{"compound": "Hf2Zr2Nb2C3N3", "space_group": "Pm, No. 6", "method": "PBEsol", "unit cell volume (Z = 1) [Å³]": 138.9}
{"compound": "ErCl3", "space_group": "C2/m", "method": "LAK", "cell volume V [Å³]": 479.0, "number of formula units Z": 4}